DFT results

AlHF2 (C2/c), temperature: 300 by r²SCAN => r2SCAN-BTE phonon thermal conductivity at room temperature, maximised over all directions 24.36 W/(m K), isotope-pure κ_ph at room temperature, averaged over directions (BTE, r2SCAN) 20.97 W/(m K), τ_4ph⁻¹/τ_tot⁻¹ for heat-carrying modes (r2SCAN-BTE, T = 300 K) 11.4 %, κ-weighted median phonon MFP (r2SCAN, BTE, 300 K) 14.2 nm, BTE-calculated LTC along the a axis at room temperature using r2SCAN 20.42 W/(m K), r2SCAN lattice thermal conductivity κ_L in the b direction at room temperature from the phonon Boltzmann equation 19.01 W/(m K)
Sc2Cu4Ga3Al (P-4m2) by r²SCAN => scandium 3d occupation number per atom 1.8, normalized first moment of the occupied Sc 3d projected density of states about E_F -1.72 eV, copper 3d occupation number per atom 9.7, normalized first moment of the occupied Cu 3d projected density of states about E_F -3.55 eV, gallium 4s occupation number per atom 1.3, normalized first moment of the occupied Ga 4s projected density of states about E_F -6.84 eV
(0001) BiSbTeSe2 surface (R3m) by r2SCAN+rVV10 => surface energy per unit area 0.18 J m⁻²
IGZO (P2/m), defect pair of a substitutional Li impurity at the Zn site and a vacancy on the O sublattice (Li_{Zn}–V_{O}), an ordered alloy by r²SCAN => metastable (+/0) level relative to the valence band maximum 1.94 eV, metastable (0/-) level relative to the valence band maximum 1.87 eV
Au5CdAl2 (Immm) by r²SCAN => gold 5d occupation number per atom 9.7, normalized first moment of the occupied Au 5d projected density of states about E_F -5.07 eV, cadmium 4d occupation number per atom 10, normalized first moment of the occupied Cd 4d projected density of states about E_F -9.32 eV, aluminum 3p occupation number per atom 2.3, normalized first moment of the occupied Al 3p projected density of states about E_F -4.13 eV
CaZn2Sb2 (P-3m1) by HSE06+SOC => σ/τ (undoped, 300 K) 0.0068 ×10¹⁸ per Ω m s, σ/τ (undoped, 600 K) 0.33 ×10¹⁸ per Ω m s, σ/τ (undoped, 900 K) 1.6 ×10¹⁸ per Ω m s
BaLaCuS3 (Pnma) by r²SCAN => cell volume per atom 24.6 Å³ per atom
TaVNi (Amm2) by r²SCAN => V–Ni nearest-neighbor distance 2.36 angstrom, shortest V–V bond length 2.36 angstrom, shortest Ni–Ni bond length 2.38 angstrom, Ta–Ni nearest-neighbor distance 2.73 angstrom
Cr3S4-type tricobalt tetraselenide by r²SCAN => elastic stiffness constant C44 46.2 GPa, elastic stiffness constant C55 41.6 GPa, elastic stiffness constant C66 62.8 GPa, elastic stiffness constant C15 -16.6 GPa, elastic stiffness constant C25 -10.1 GPa, elastic stiffness constant C35 -22.2 GPa
NaPb2IO6 (P2_1/c) by r²SCAN => frequency of the highest phonon mode 706 cm⁻¹, mean vibrational frequency 302 cm⁻¹, Debye temp. (from avg. phonon frequency) 579 K, largest frequency gap in the phonon band structure 97 cm⁻¹, zero-point energy 56.1 meV per atom, constant-volume specific heat capacity at 298 K 0.304 J/g·K
Ti2Pt3Cu3 (R32) by r²SCAN => mean interband ε″ (800–2500 nm) 25
Mg5CdS6 (C2/m) by r²SCAN => static dielectric constant 16.7
(100) PdAu4In surface (C2/m), 4.3 Å film by HSE => electron work function 4.99 eV
Ge–Te–Se glass (26 at.% Ge, 5 at.% Te and 69 at.% Se) by r2SCAN+rVV10 (remark: a learned potential made the glass; this method failed its lab check; its conductivities tend to be low) => thermal conductivity at room temperature from Allen-Feldman theory 0.135 W/(m K), thermal diffusivity α at room temperature 0.109 mm²/s
CdB2GeO6 (R-3) by MACE-MPA-0 (machine-learned potential) => cell volume per atom 10.1 Å³ per atom
C16H12CoN8 (P-1) by r2SCAN+rVV10 => mean atoms-in-molecules (AIM) basin volume for Co 9.1 Å^3, mean atoms-in-molecules (AIM) basin volume for C 10.0 Å^3, mean atoms-in-molecules (AIM) basin volume for N 16.9 Å^3, mean atoms-in-molecules (AIM) basin volume for H 5.6 Å^3